Calculated properties

Crystal & Space group & Case & Method & Remark & Result & experiment \\
\hline
ErZr$_{3}$Ru$_{4}$ & No. 229 & - & r2SCAN meta-GGA & - & density 9.96 g/cm³; energy above competing phases 20 meV/atom; states at Fermi level 0.26 per eV per atom & - \\
Ca7Pb6La2Ge6Si3O34 & Pm & - & r2SCAN meta-GGA & - & density 5.42 g/cm³; energy above competing phases 12 meV/atom; cohesive energy 5.48 eV/atom & - \\
In$_{5}$Ge$_{3}$ & No. 164 & - & r2SCAN meta-GGA & - & density 6.31 g/cm³; cohesive energy 2.94 eV/atom; states at Fermi level 0.27 per eV per atom & - \\
cubic KNbO$_{3}$ & - & under uniaxial strain of +0.5% in the [001] direction & HSE06 hybrid DFT & - & density 4.725 g/cm³; mean distance to the nearest neighbour 2.155 Å; shortest distance from O to its first shell of neighbours 1.988 Å; longest distance from O to its first shell of neighbours 2.000 Å; mean transverse strain -0.080 % & unstrained KNbO3 (cubic perovskite, Pm-3m): density 4.634 g/cm³ (calculated from crystal structure) \\
Sr$_{3}$Cu$_{2}$Sn$_{2}$P$_{4}$ & No. 166 & - & r²SCAN+rVV10 & - & density 4.96 g/cm³; energy above competing phases -3 meV/atom; cohesive energy 4.01 eV/atom & - \\
Ta$_{44}$WB$_{90}$ & No. 12 & - & r2SCAN meta-GGA & - & density 12.32 g/cm³; energy above competing phases 71 meV/atom; cohesive energy 7.45 eV/atom; states at Fermi level 0.31 per eV per atom & - \\
Ti$_{2}$Zn$_{3}$Sn & No. 65 & - & r2SCAN meta-GGA & - & density 6.98 g/cm³; energy above competing phases 65 meV/atom; cohesive energy 3.07 eV/atom; states at Fermi level 0.50 per eV per atom & - \\
Co$_{60}$Y$_{22}$Fe$_{18}$ amorphous alloy & - & - & r2SCAN meta-GGA & a learned potential made the glass & density 7.101 g/cm³; formation energy 0.011 eV/atom & - \\
KTa$_{3}$InSb$_{4}$ & No. 191 & - & r2SCAN meta-GGA & - & density 7.32 g/cm³; energy above competing phases 93 meV/atom; cohesive energy 4.34 eV/atom; states at Fermi level 0.23 per eV per atom & - \\
Cr$_{3}$AlC$_{2}$ MAX phase & No. 194 & - & DFT (PBEsol) & - & density 5.70 g/cm³; energy above competing phases 80 meV/atom; states at Fermi level 0.78 per eV per atom & - \\
NaSn$_{8}$Ge$_{22}$MoTe$_{32}$ & No. 8 & - & r²SCAN+rVV10 & - & density 6.11 g/cm³; cohesive energy 3.29 eV/atom; states at Fermi level 0.03 per eV per atom & - \\
a-ZrO$_{2}$-HfO$_{2}$-SrO (23 mol% HfO$_{2}$ and 19 mol% SrO, balance ZrO$_{2}$) & - & - & r²SCAN+rVV10 & a learned potential made the glass & density 6.211 g/cm³; Young's modulus 117.534 GPa; mean coordination of the cations 6.567; mean bond length 2.229 Å; formation energy -3.635 eV/atom & - \\
V$_{4}$SiSnC$_{2}$ & No. 187 & - & r2SCAN meta-GGA & - & density 6.342 g/cm³; mean distance to the nearest neighbour 2.200 Å; lattice constant a 3.023 Å; lattice constant c 12.39 Å; mean distance from the Si site to its 12 nearest neighbours 2.775 Å & - \\
a-SiO$_{2}$-Al$_{2}$O$_{3}$ (26.6 mol% Al$_{2}$O$_{3}$, balance SiO$_{2}$) & - & - & r²SCAN+rVV10 & a learned potential made the glass & density 2.41 g/cm³ & - \\
a-GeO$_{2}$-SiO$_{2}$ (39 mol% SiO$_{2}$, balance GeO$_{2}$) & - & - & r²SCAN+rVV10 & a learned potential made the glass & density 3.150 g/cm³; Young's modulus 53.947 GPa; mean coordination of the cations 4.020; mean bond length 1.700 Å; formation energy -2.191 eV/atom & - \\
CsVN$_{2}$ & No. 15 & - & r2SCAN meta-GGA & - & density 3.86 g/cm³; energy above competing phases 134 meV/atom; cohesive energy 4.56 eV/atom & - \\
PdPt$_{3}$Se$_{8}$ & No. 148 & - & DFT (PBEsol) & - & density 9.519 g/cm³; mean distance to the nearest neighbour 2.530 Å; lattice constant a 8.704 Å; lattice constant c 10.55 Å; mean distance from Pd to its 6 nearest neighbours 2.550 Å; mean distance from Pt to its 6 nearest neighbours 2.530 Å & - \\
Ca$_{2}$ZrO$_{4}$ & No. 14 & - & r2SCAN meta-GGA & - & density 3.96 g/cm³; energy above competing phases 49 meV/atom; cohesive energy 6.48 eV/atom & - \\
Ba$_{4}$NiP & No. 10 & - & r2SCAN meta-GGA & - & density 3.709 g/cm³; mean distance to the nearest neighbour 3.095 Å; lattice constant a 7.842 Å; lattice constant b 4.580 Å; lattice constant c 7.965 Å; β of the conventional cell 90.42 ° & - \\
Co$_{3}$(C$_{4}$O$_{4}$)$_{2}$(OH)$_{2}$ & No. 12 & - & r2SCAN meta-GGA & - & density 2.21 g/cm³ & - \\
WRu$_{3}$ & No. 187 & - & r2SCAN meta-GGA & - & density 14.32 g/cm³; energy above competing phases 131 meV/atom; cohesive energy 6.63 eV/atom; states at Fermi level 0.98 per eV per atom & - \\
a-ZrO$_{2}$-WO$_{3}$ (40 mol% WO$_{3}$, balance ZrO$_{2}$) & - & - & r²SCAN+rVV10 & a learned potential made the glass & density 5.88 g/cm³ & - \\
a-HfO$_{2}$-SiO$_{2}$ (31 mol% SiO$_{2}$, balance HfO$_{2}$) & - & - & r²SCAN+rVV10 & a learned potential made the glass & density 7.11 g/cm³ & - \\
NaSrPaZrO6 & P21 & - & r2SCAN meta-GGA & - & density 6.14 g/cm³; energy above competing phases 41 meV/atom; cohesive energy 6.64 eV/atom & - \\
InZr4N4 & I4/mmm & - & r2SCAN meta-GGA & - & density 6.55 g/cm³; cohesive energy 6.49 eV/atom; states at Fermi level 0.253 per eV per atom & - \\
zinc blende CuBr & - & - & r²SCAN+rVV10 & - & density 5.38 g/cm³; energy above competing phases 52 meV/atom; cohesive energy 3.11 eV/atom & density 5.169 g/cm³ (zincblende, single crystal, 300 K, X-ray density), cohesive energy 2.9 eV per atom \\
amorphous In59Ga24Al17 oxide & - & - & r²SCAN+rVV10 & a learned potential made the glass & density 5.939 g/cm³; Young's modulus 114.368 GPa; mean coordination of the cations 5.150; mean bond length 2.044 Å; formation energy -2.074 eV/atom & - \\
LaRuPtSi$_{2}$ & No. 129 & - & r2SCAN meta-GGA & - & density 9.11 g/cm³; energy above competing phases 8 meV/atom; cohesive energy 6.12 eV/atom; states at Fermi level 0.43 per eV per atom & - \\
amorphous Ta$_{2}$O$_{5}$-doped SiO$_{2}$ (14.9 mol% Ta$_{2}$O$_{5}$) & - & - & a learned potential & - & density 3.433 g/cm³; number density 63.487 atoms/nm³; mean coordination of the cations 4.291 & - \\
Lu$_{8}$Zr$_{2}$V$_{2}$Mo$_{3}$Fe$_{15}$ & No. 166 & - & r2SCAN meta-GGA & - & density 9.55 g/cm³; cohesive energy 4.79 eV/atom; states at Fermi level 0.503 per eV per atom & - \\
WSi & No. 129 & - & r2SCAN meta-GGA & - & density 12.58 g/cm³; cohesive energy 6.55 eV/atom; states at Fermi level 0.192 per eV per atom & - \\
a-Sb$_{0.25}$Se$_{0.75}$ & - & - & r²SCAN+rVV10 & - & density 4.930 g/cm³; mean bond length 2.571 Å; formation energy -0.069 eV/atom & - \\